Simulation summary

crystal & symmetry & theory & result \\
\hline
Ba1 Ni2 O6 Sr1 & No. 187 & DFT-HSE06 & unit cell volume 125.8 Å³; number of formula units Z 1 \\
As1 B4 N1 P2 & No. 8 & DFT-r2SCAN & unit cell volume 177.5 Å³; number of atoms in the cell 16 \\